compound  space group  system  method  remark  total magnetic moment per atom [μB per atom]  observed
TiGeTe$_4$  No. 36  -  vdW-DF3-opt2  -  0.00  -
SiP$_2$N$_4$S  No. 2  -  r²SCAN  -  0.00  -
Mo$_4$IrCoSi$_2$  No. 115  -  LDA  -  0.08  -
Mn2OsSi  Pmmm  +1.2% biaxial strain in the (100) plane  PBEsol  doubtful  0.50  -
Fe$_2$Pt$_2$NiAuCu$_2$  No. 115  superlattice, 2/2 stacking  PBEsol  -  0.94  -
MgO  No. 225  -  r²SCAN  -  0.00  -
CaCoAuSiGe  No. 115  superlattice, 4/4 stacking  r²SCAN  -  0.30  -
GdCuSi  P63/mmc  -1.5% biaxial strain in the (10-10) plane  PBEsol  -  2.36  unstrained GdCuSi (AlB2 type, P6/mmm): saturation moment per atom = 2.3 μB
Ni(O$_2$)$_2$(SO$_4$)$_2$  No. 2  -  r2SCAN+rVV10  -  0.00  -
KClO2  Cmcm  -  r²SCAN  -  0.00  -
ZrFeH  No. 51  -  AM05  -  0.33  -
cubic Na$_2$WO$_4$  -  -  r2SCAN+U  -  0.00  -
Sr6N3HBr2  P-3m1  -  r²SCAN  -  0.00  -
Nb$_3$Cu$_2$Ag$_2$  No. 69  -  r²SCAN  -  0.00  -
ZrNb$_3$Fe$_8$  No. 156  -  PBEsol  the magnetic order is undecided  0.15  -
LiMgGaAlPbBi  No. 11  -  r²SCAN  -  0.00  -